Calculated properties

compound, space group, case, method, result, measured
ScNb3O6, P6322, -, "r²SCAN, quasi-harmonic to first order, at constant pressure, with the electrons' part, if any", r2SCAN-calculated heat capacity Cp at 300 K 185 J/(mol K), -
Ba3Sr3Ca, C2/m, -, DFT-r2SCAN, formation energy relative to the convex hull 77 meV per atom; cohesion energy 1.90 eV atom⁻¹; DOS at E_F 1.10 per eV per atom; bare linear specific-heat coefficient γ_b 18.20 mJ/(mol K²); density 2.75 g cm⁻³, -
Cr2MoVN4, P-6m2, -2.25% isotropic strain within the (0001) plane, PBEsol+DMFT, Sommerfeld parameter γ 12.760 mJ/(mol K²), -
Ni3AuS, Pm-3m, -, PBEsol+DMFT, Sommerfeld parameter γ 27.145 mJ/(mol K²), -
Sr3Ru2O7, Ccce, -, "PBEsol+DMFT at 600 K, paramagnetic", "ratio of the DMFT effective mass to the band mass 2.79; DMFT Sommerfeld coefficient C_el/T per formula unit 60.7 mJ/(mol K²); maximum root-mean-square z component of the instantaneous local moment in DMFT 1.88 Bohr magnetons; largest long-time local moment (z component, paramagnetic DMFT) 1.28 Bohr magnetons; E_g (DMFT, paramagnetic) 0.0 eV", Sommerfeld coefficient 220 mJ/(mol K²) (specific heat)
Ge3SnO8, C2/m, -, DFT-r2SCAN, lowest q = 0 optical phonon frequency ν_opt (minus sign if imaginary) 146.5 cm^-1; orientation-averaged linear thermal expansion coefficient α_L(300 K) 4.662 ppm/K; Grüneisen parameter at 300 K 1.133; Cp (300 K) 208.9 J/(mol K); S_298.15 172.0 J/(mol K), -
AuCoP, P4/nmm, lattice parameters set to RhCoP values, PBEsol+DMFT, Sommerfeld parameter γ 5.820 mJ/(mol K²), -
LaInTeO6, P-31c, -, DFT-r2SCAN, vibrational contribution to the entropy at 50 K 16.2 J/(mol K); vibrational contribution to the entropy at 100 K 52.2 J/(mol K); vibrational contribution to the entropy at 200 K 125.1 J/(mol K); vibrational contribution to the entropy at 298 K 186.3 J/(mol K); vibrational contribution to the entropy at 600 K 321.3 J/(mol K); vibrational contribution to the entropy at 1000 K 430.2 J/(mol K), -